r2SCAN predicts that Ni₂TaIn intermetallic (#123) has an electron occupation of the 3d subshell per nickel atom of 8.8, an occupied Ni 3d band center relative to the Fermi level of -2.53 eV, an electron occupation of the 5d subshell per tantalum atom of 4.0, an occupied Ta 5d band center relative to the Fermi level of -3.41 eV, an electron occupation of the 5s subshell per indium atom of 1.1 and an occupied In 5s band center relative to the Fermi level of -6.72 eV.

r²SCAN+U gives the (10-1) surface of calcium niobium oxide (CaNb₂O₆) (#12) a γ_surf of 0.65 J/m^2.

r²SCAN+rVV10 gives Pm-3m TlBr(110) on Cm ScAl₃N₄(010) [wurtzite (11-20)] an interface separation energy of 0.684 J/m^2, a closest atomic contact across the interface of 2.53 Å and an interface dipole barrier of 0.0493 eV.

r2SCAN gives Cu₆GaAl intermetallic (#25) an unsigned quadrupole coupling constant (QCC) of Al of 0.383 MHz and a highest-frequency Al NQR line of 0.104 MHz.

r²SCANh predicts that Be4Ga2Ge3SiN10 (C2) has a computed minimum direct band gap of 4.45 eV, a mass density of 4.98 g cm⁻³ and an energy relative to the most stable decomposition products of 29 meV atom⁻¹.

PBEsol gives Ge₉C (#82) a cell volume per atom of 20.2 Å3/atom.

r2SCAN predicts that iron cobalt phosphide (Fe₂CoP) (#82) has a cell volume per atom of 11.2 Å3/atom.

r²SCAN+rVV10 gives the (001) surface of Hg2SeS (I-42d) (ending in half a plane of Hg over SeS) a displacement of surface mercury atoms away from the middle of the slab of -1.26 Å.

r2SCAN predicts that neodymium ruthenium germanide (NdRu₂Ge₂) (#139) has a 5d-projected local density of states at the Fermi level per eV per neodymium atom of 0.50, a 4d-projected local density of states at the Fermi level per eV per ruthenium atom of 0.51, a 4s-projected local density of states at the Fermi level per eV per germanium atom of 0.027 and a 4p-projected local density of states at the Fermi level per eV per germanium atom of 0.17.

r2SCAN gives lanthanum yttrium chromium oxide (LaY₃Cr₄O₁₂) (#6) a paramagnetic Curie–Weiss temperature of -182 K and a largest spin-wave velocity of 11 km s⁻¹.

PBEsol gives HfTiNbSn intermetallic (#99) a wavenumber of the lowest-lying optical phonon at the Brillouin zone centre (negative if imaginary) of 126.4 cm⁻¹, a phonon-limited basal-plane resistivity at 300 K of 27.47 μΩ·cm, a phonon resistivity ρph parallel to c at T = 300 K of 39.95 μΩ·cm, an EPC constant λ of 0.415 and an electron mean free path at 300 K of 4.539 nm.

r²SCAN+rVV10 gives Ag₃SF₆ (#36) an average Bader charge of Ag of 0.50 e, an average Bader charge of S of 2.62 e and an average Bader charge of F of -0.68 e.